Calculated properties

compound, symmetry, functional, result
Ca2AgIn5, Cmcm, r²SCAN, ħω_p 3.56 eV; root-mean-square Fermi velocity 5.84 ×10⁵ m/s; ρ0 × λ 24.6 ×10⁻¹⁶ Ω m²; smallest intraband plasma frequency 2.41 eV; ħω_p (max) 4.25 eV; product of resistivity and electron mean free path along the most favourable axis 18.3 ×10⁻¹⁶ Ω m²
La2Ni3PtGa4, "P-4m2, No. 115", r²SCAN, magnetic moment per atom 0.00 Bohr magnetons per atom